{"formula": "KFePtO4", "sg": "Pnma", "xc": "r2SCAN+U", "unit-cell volume [Å³]": 378.8, "number of atoms in the cell": 28}
{"formula": "Al4AsN3", "sg": "P3m1", "xc": "DFT-LDA", "unit-cell volume (Z = 1) [Å³]": 103.3}